AMSET (on r²SCAN's bands) gives orthorhombic TaSr5N5 in Pbcm, No. 57 an electron drift mobility in the photodiode of 52.6 cm² V⁻¹ s⁻¹ and a μh (photodiode) of 1.4 cm² V⁻¹ s⁻¹.

AMSET (on HSE06's bands) predicts that monoclinic GaSb3Se6 in P2_1/m, No. 11 has an electron drift mobility in the photodiode of 69.5 cm² V⁻¹ s⁻¹ and a μh (photodiode) of 22.2 cm² V⁻¹ s⁻¹.